Computed values

CaRu2GeAs in I4mm | DFT-r2SCAN | mean Bader charge (Ca) 1.43 e | mean Bader charge (Ru) -0.45 e | mean Bader charge (Ge) -0.08 e | mean Bader charge (As) -0.45 e